Computed values

Ag1 Li1 S1 (F-43m, no. 216) was studied in LDA, where its unit cell volume (12 atoms) equals 198.3 Å³.
Within PET-OMAD-S (machine-learned potential), rock-salt TaC is found to have a unit cell volume of 87.53 Å³, a number of atoms in the cell of 8 and a volume per atom of 10.94 Å³.
Al1 Ga1 Se3 (Cmc2_1, no. 36) was studied in PET-OMat-S+D3(BJ) (machine-learned potential), where its cell volume V (20 atoms) equals 452.8 Å³.
Within r2SCAN+U+rVV10, Co1 Ni1 O5 Sn1 (Cc, no. 9) is found to have a unit-cell volume (Z = 4) of 332.2 Å³.
Cd1 Mg1 S3 Zn1 (Cm, no. 8) was studied in GGA-PBEsol, where its unit cell volume (Z = 2) equals 264.4 Å³.
Within r²SCAN, Cu1 Hf1 O3 (P6_3/mmc, no. 194) is found to have a cell volume V (Z = 2) of 130.0 Å³ and a volume per atom of 13.00 Å³.
Ge1 Hf1 O8 Si1 Sn1 (I-4, no. 82) was studied in MACE-MPA-0 (machine-learned potential), where its conventional cell volume equals 247.1 Å³, its number of atoms in the cell equals 24 and its volume per atom equals 10.29 Å³.
Cu2 Rb1 S4 V1 (Ama2, no. 40) was studied in r²SCAN, where its conventional cell volume (32 atoms) equals 734.4 Å³.